Computed values

compound & space group & case & functional & cutoff frequency for 50% of the phonon heat transport in 100 nm grains [cm-1] & cutoff frequency for 90% of the phonon heat transport in 100 nm grains [cm-1] \\
\hline
monoclinic CaY2Te2Se2 & P2/m, #10 & at 300 K & r2SCAN+rVV10 & 61 & 146 \\